First-principles data

r²SCAN run on Al5N2PAs2 (R3m) finished: volume of the conventional unit cell (hexagonal axes, 30 atoms) = 508.9 Å³
r2SCAN+rVV10 run on HgGa2O4 (Fd-3m, no. 227) finished: volume of the conventional unit cell = 650.7 Å³, number of atoms in the cell = 56, volume per atom = 11.62 Å³
PBEsol run on TaNbCo4 (P-6m2) finished: volume of the conventional unit cell (12 atoms) = 146.2 Å³
PBE run on Co4SnP (P-6m2, no. 187) finished: volume of the conventional unit cell (Z = 1) = 73.08 Å³
SevenNet-0 (machine-learned potential) run on AcAg2BSe2S2 (C2, no. 5) finished: volume of the conventional unit cell = 349.5 Å³, number of atoms in the cell = 16, volume per atom = 21.84 Å³
HSE06 run on Zn15Pb2Ge13Si2As32 (P-4) finished: volume of the conventional unit cell (Z = 1) = 1503 Å³
PET-OMat-S (machine-learned potential) run on Lu2CoCuO6 (R-3, no. 148) finished: volume of the conventional unit cell (hexagonal axes) = 320.7 Å³, number of formula units Z = 3, volume per atom = 10.69 Å³
SCAN run on SnSi3C2Ge2 (Pmm2, no. 25) finished: volume of the conventional unit cell = 132.8 Å³, number of formula units Z = 1
PET-MAD-S 1.6 (machine-learned potential) run on Sn3O (P4/mmm, no. 123) finished: volume of the conventional unit cell (Z = 1) = 92.23 Å³
PBEsol run on ZrV3Si2Ge2 (Pm, no. 6) finished: volume of the conventional unit cell (Z = 1) = 117.2 Å³, volume per atom = 14.65 Å³
PET-OMat-S (machine-learned potential) run on VFe3 (I4/mmm, no. 139) finished: volume of the conventional unit cell = 94.49 Å³, number of atoms in the cell = 8
BEEF-vdW run on Ca8N2P2TeSe (Amm2) finished: volume of the conventional unit cell = 675.0 Å³, number of formula units Z = 2, volume per atom = 24.11 Å³